{"formula": "ZrSi4C5", "sg": "R3m", "xc": "DFT-PBEsol", "unit-cell volume (hexagonal axes, Z = 3) [Å³]": 341.9}
{"formula": "ZnMoO4", "sg": "P-1", "xc": "RPBE", "remark": "it relaxed far from the starting structure", "unit cell volume (36 atoms) [Å³]": 576.0}
{"formula": "NiRhMo2", "sg": "P4/mmm", "xc": "DFT-PBEsol", "unit cell volume [Å³]": 54.11, "number of formula units Z": 1}
{"formula": "Ni4AgCo5", "sg": "P3m1", "xc": "PET-OMat-S (machine-learned potential)", "volume of the unit cell (10 atoms) [Å³]": 115.7}
{"formula": "Mg2CdY3Cu3", "sg": "Amm2", "xc": "r²SCAN+D3(BJ)-ATM", "volume of the conventional unit cell [Å³]": 373.1, "number of atoms in the cell": 18}
{"formula": "Ag2Mn2InS6", "sg": "C2/m", "xc": "DFT (r2SCAN)", "conventional cell volume (Z = 2) [Å³]": 424.6, "volume per atom [Å³]": 19.30}
{"formula": "Li2Y2Ge2Mo9O24", "sg": "R3m", "xc": "DFT (r2SCAN)", "volume of the conventional unit cell (hexagonal axes, 117 atoms) [Å³]": 1453}
{"formula": "MoWO5", "sg": "I4mm", "xc": "DFT (LDA)", "cell volume V [Å³]": 242.9, "number of atoms in the cell": 14}
{"formula": "AlBN2", "sg": "P-6m2", "xc": "DFT (LDA)", "unit-cell volume [Å³]": 43.44, "number of formula units Z": 1}
{"formula": "CaO", "sg": "Pm-3m", "xc": "r²SCAN+rVV10", "volume of the conventional unit cell [Å³]": 24.20, "number of formula units Z": 1}
{"formula": "TiGe2", "sg": "Pnma", "xc": "DFT (r2SCAN)", "conventional cell volume (Z = 4) [Å³]": 196.7}
{"formula": "B2NSb", "sg": "R3m", "xc": "DFT-PBE", "unit-cell volume (hexagonal axes) [Å³]": 147.5, "number of formula units Z": 3, "volume per atom [Å³]": 12.29}
{"formula": "Al22GdO34", "sg": "P-1", "xc": "DFT (r2SCAN)", "unit-cell volume (57 atoms) [Å³]": 609.3}
{"formula": "CrMgO2", "sg": "P4/mmm", "xc": "SOGGA", "remark": "not the ground state", "volume of the conventional unit cell [Å³]": 38.21, "number of atoms in the cell": 4, "volume per atom [Å³]": 9.552}
{"formula": "Zn2Cd4Se3STe2", "sg": "Cm", "xc": "DFT-PBEsol", "unit cell volume (24 atoms) [Å³]": 661.6}
{"formula": "SbS2", "sg": "C2/m", "xc": "PET-OMat-S+D3(BJ) (machine-learned potential)", "unit cell volume (12 atoms) [Å³]": 268.3, "volume per atom [Å³]": 22.36}